First-principles data

wolframite-type MgWO₄ (1̄11)/Sb (0001) interface; r2SCAN+rVV10 (remark: this method failed a lab check: a work of adhesion's change between two substrates); interface separation energy 0.28 J m-2; W_adh (upper limit 2 × metal surface energy) 0.28 J m-2; Young's contact angle 95 °
trigonal BaMg₂Sb₂ (P3̄m1); G0W0 from r2SCAN, before the exciton; calculated QP gap Eg (G₀W₀, no e–h interaction) 1.73 eV
tetragonal C₅NbSi₄ (I4̄m2); DFT (r2SCAN); elastic modulus C33 369.8 GPa; elastic modulus C44 124.9 GPa; polycrystalline Poisson's ratio ν (Hill average) 0.265; polycrystalline P-wave velocity 9.733 km/s; transverse elastic wave velocity in the polycrystal 5.505 km/s; Debye temperature from elastic wave velocities 816.7 K
Ba3La9O15N (Pm); DFT (r2SCAN); formation energy from the elements -3.31 eV atom⁻¹
a-Si₀.₅₅Al₀.₄₅O₁.₇₈; r2SCAN+rVV10 (remark: a learned potential made the glass; this method failed its lab check; its conductivities tend to be low); Allen–Feldman thermal conductivity κAF at T = 600 K 1.23 W/m·K
hexagonal AuHg₂ (P6₃/mmc), (101̄0) surface; r2SCAN+rVV10 (remark: perhaps lowered by a distortion); E_surf 0.51 J m-2
tetragonal MgSnTm (I4/mmm); DFT (r2SCAN); electron population outside the atomic regions per formula unit 0.07
orthorhombic C₂H₆O₂S (Cmcm); r2SCAN with spin–orbit coupling; valence-band spin splitting 0.00 meV; coefficient α of the SOC-induced valence-band spin splitting 0.00 eV Å; energy separation of the spin-split conduction bands 0.00 meV; conduction-band spin-splitting constant α 0.00 eV Å
orthorhombic Cu₂GeSTe₂ (Imm2), [001] axis strained uniaxially by +3%; PET-OMat-S (machine-learned potential); wavenumber of the lowest-lying optical phonon at the Brillouin zone centre (negative if imaginary) 53.17 cm⁻¹
cubic AlCu₄ (P2₁3); DFT (r2SCAN); formation energy from the elements -0.12 eV atom⁻¹
monoclinic Co₇Pd₃ (C2/m); DFT (r2SCAN); DOS within ~0.2 eV of EF 0.750 states/eV per atom; spin polarization near the Fermi level -67.72 %; largest on-site spin moment 2.117 μ_B
tetragonal arsenic pentoxide (As₂O₅) (P4₁2₁2), Si_As defect, crystallographic site 4a located at 0.72, 0.72, 0; hybrid DFT (HSE06) (remark: further charges may be stable); (0/-1) thermodynamic transition level above the valence band edge 0.75 eV; (0/-1) thermodynamic transition level below the conduction band edge 2.94 eV
diamond cubic silicon (Fd3̄m), (Sb_Si–Nᵢ) defect complex; hybrid DFT (HSE06); binding energy of the complex for EF at the VBM (energy cost of separating the pair) 0.00 eV; binding energy of the complex for EF at midgap (energy cost of separating the pair) 0.50 eV; binding energy of the complex for EF at the CBM (energy cost of separating the pair) 0.79 eV; binding energy of the complex for neutral defects (energy cost of separating the pair) 1.07 eV
tetragonal In₂LaPd₄ (I4/mmm); DFT (r2SCAN) (remark: metallic, and in good metals electrons carry most of the heat); Wiedemann–Franz estimate of κe at room temperature 47 W/m·K; Pugh's ratio B/G 3.59; longitudinal speed of sound 4.05 km/s; transverse speed of sound 1.83 km/s; average acoustic velocity 2.06 km/s; Debye temperature 229 K; minimum lattice contribution to the thermal conductivity 0.60 W/m·K
tetragonal Fe₂NiV (P4/mmm); r2SCAN with spin–orbit coupling; local orbital moment on V for spin quantisation along the c axis -0.012 μ_B; local orbital moment on Ni for spin quantisation along the c axis 0.010 μ_B; local orbital moment on V for spin quantisation along the a axis -0.019 μ_B; local orbital moment on Ni for spin quantisation along the a axis 0.014 μ_B
YBiV2O8 (I-4m2); DFT (r2SCAN); n (E ⊥ c) 2.071; refractive index for light polarized along the c axis 2.324